N5Sc4Ti in I4/m, no. 87, double counting: following, bands: r2scan, kelvin: 600, wavelength: 633 | r²SCAN+DMFT at 600 K with no U on the anions | paramagnet's gap in DMFT's optics: 0.0 eV | reflectance at 633 nm by DMFT: 14 % | absorption coefficient at 633 nm by DMFT: 6.3 per μm | weight of the conductivity under 0.5 eV by DMFT, as a share of the bands': 102 % | solar absorptance of a metal's flat surface by DMFT: 61 % | daylight transmittance of a 10 nm film by DMFT: 74 %
Pt3Se8Ta in C2/m, no. 12, under uniaxial strain of -0.8% in the [001] direction | r²SCAN+D3(BJ) | longest distance from Ta to its first shell of neighbours: 2.608 Å | mean transverse strain: 0.343 %